gray arsenic by rev-vdW-DF2 => volume of the unit cell (hexagonal axes, 6 atoms) 131.9 Å³, volume per atom 21.98 Å³
Zn2TiSb (space group P4/mmm) by PBEsol => conventional cell volume 66.84 Å³, number of formula units Z 1, volume per atom 16.71 Å³
niobium nitride (space group I4_1md) by CHGNet 0.3.0+D3(BJ) (machine-learned potential) => cell volume V (8 atoms) 86.93 Å³
RuScSr2O6 (space group P-1) by PBEsol => unit cell volume (Z = 1) 125.2 Å³, volume per atom 12.52 Å³